cesium rubidium silver antimonide (CsRbAgSb) [Ama2] was studied in r2SCAN+rVV10, where its unit cell volume (Z = 4) equals 624.3 Å³ and its volume per atom equals 39.02 Å³.

Within r²SCAN, Zr2RuZn [P4/mmm] is found to have a unit cell volume (4 atoms) of 71.43 Å³.

Within LDA, Al4SeS3 [Cm] is found to have a unit cell volume of 346.2 Å³ and a number of formula units Z of 2.

Fe2O3 (ferric oxide) [R-3c] was studied in GGA-PBE, where its unit cell volume (hexagonal axes) equals 266.8 Å³, its number of formula units Z equals 6 and its volume per atom equals 8.894 Å³.

Within GGA-PBEsol, ThPbI5Br [Cc] is found to have a conventional cell volume (32 atoms) of 1362 Å³.

Within r2SCAN+U, NaFeW2O8 (sodium iron double tungstate) [P2/c] is found to have a volume of the unit cell (Z = 2) of 282.2 Å³ and a volume per atom of 11.76 Å³.

Y2Sc4AlIn3N10 [C2] was studied in GGA-PBEsol, where its unit-cell volume equals 478.5 Å³, its number of formula units Z equals 2 and its volume per atom equals 11.96 Å³.

magnesium zinc oxide (Mg3Zn2O5) [R-3m] was studied in MS0, where its unit cell volume (hexagonal axes, 30 atoms) equals 284.8 Å³.

Within r²SCAN, lutetium uranium oxide (Lu2UO6) [P42/mnm] is found to have a unit cell volume of 254.5 Å³, a number of formula units Z of 2 and a volume per atom of 14.14 Å³.

Fe8RuS8 [Fm-3m] was studied in r²SCAN, where its cell volume (68 atoms) equals 1105 Å³.

Ge5Si3 [Cm] was studied in r²SCAN, where its unit cell volume equals 346.7 Å³ and its number of atoms in the cell equals 16.

rubidium lutetium fluoride (RbLuF4) [P21/m] was studied in r²SCAN, where its cell volume equals 173.8 Å³ and its number of atoms in the cell equals 12.

Within HSE06+D3, Al2S2IBr [P1] is found to have a unit-cell volume of 180.2 Å³, a number of atoms in the cell of 6 and a volume per atom of 30.04 Å³.

Al (aluminum) [R-3m] was studied in MEAM (force field), where its unit cell volume (hexagonal axes) equals 149.6 Å³ and its number of atoms in the cell equals 9.

Sr2La2P3H [P4/mmm] was studied in HSE, where its unit cell volume (8 atoms) equals 218.2 Å³.

Within GGA-PBE, sodium vanadium nitride (NaVN2) [I-42d] is found to have a cell volume V (Z = 4) of 221.4 Å³.

Within GGA-PBEsol, Pb6C5Ge [Pmm2] is found to have a volume of the conventional unit cell of 240.9 Å³ and a number of atoms in the cell of 12.

MgBeZn2S4 [R3m] was studied in LDA, where its unit cell volume (hexagonal axes, Z = 3) equals 435.4 Å³.

Ga3Al2P4As [R3m] was studied in TPSS, where its cell volume V (hexagonal axes) equals 634.3 Å³, its number of atoms in the cell equals 30 and its volume per atom equals 21.14 Å³.

CuHg(SeO3)2 [P21/c] was studied in MS2, where its unit cell volume (40 atoms) equals 597.6 Å³ and its volume per atom equals 14.94 Å³.

HfTi2Zn3 intermetallic [P-3m1] was studied in GGA-PBEsol, where its cell volume V (Z = 1) equals 94.40 Å³.

Within GGA-PBEsol, scandium gallium nitride (ScGaN2) [R-3m] is found to have a unit-cell volume (hexagonal axes, 12 atoms) of 124.4 Å³.

Within r2SCAN+U, VSi2B2O8 [P-3] is found to have a unit-cell volume (13 atoms) of 127.4 Å³.

Ag4CuAuIn2 intermetallic [Pmm2] was studied in GGA-PBE, where its cell volume V equals 146.2 Å³ and its number of atoms in the cell equals 8.

BaSrLa4Mg2O10 [I422] was studied in SevenNet-l3i5+D3(BJ) (machine-learned potential), where its cell volume V (36 atoms) equals 543.7 Å³.

HfCu intermetallic [R-3m] was studied in GGA-PBEsol, where its conventional cell volume (hexagonal axes) equals 103.6 Å³ and its number of formula units Z equals 3.

In4AlGaP4As2 [C222] was studied in LDA, where its unit cell volume (24 atoms) equals 574.2 Å³ and its volume per atom equals 23.93 Å³.

Ti2NbIr intermetallic [Ama2] was studied in HSE, where its volume of the conventional unit cell equals 254.8 Å³, its number of formula units Z equals 4 and its volume per atom equals 15.93 Å³.

Within SevenNet-l3i5 (machine-learned potential), zincblende SiGe is found to have a cell volume V of 174.9 Å³ and a number of atoms in the cell of 8.

Within GFN1-xTB (tight binding), TaW3S3Se5 [P3m1] is found to have a unit cell volume (Z = 1) of 214.7 Å³.

Within r²SCAN, CaSeO3 (calcium selenite) [P21/c] is found to have a unit-cell volume (20 atoms) of 283.4 Å³.

Within PET-OMat-S (machine-learned potential), Ti3Fe6Sn2C [P-3m1] is found to have a unit-cell volume of 152.0 Å³, a number of formula units Z of 1 and a volume per atom of 12.67 Å³.